First-principles data

Compound  Space group  System  Method  Density of states within about 0.2 eV of the Fermi level [states/eV per atom]
Ag2CaGeSi (100) surface  I4mm  film 6.4 angstroms in thickness  HSE03  0.292
LaZn4Ba  F-43m  -  LAK  0.758
TlKIn2O2  Cm  at 8 GPa  DFT (PBEsol)  0.131
Ti3NbC2N2  R-3m  at 3 GPa  r2SCAN meta-GGA  0.361